Simulation summary

| compound | space group | case | functional | δ(Fe) relative to α-Fe [mm/s] | quadrupolar splitting for Fe [mm/s] | principal EFG component Vzz at the Fe site [×10²¹ V/m²] | (Vxx − Vyy)/Vzz at the Fe site |
|---|---|---|---|---|---|---|---|
| AlFeLiH6 | P63 | 57Fe Mössbauer spectrum | r2SCAN | 0.00 | 0.49 | 2.91 | 0.00 |